Computed values

- NiAs-type MgSe in No. 194: PBEsol average volume per atom 20.3 Å3/atom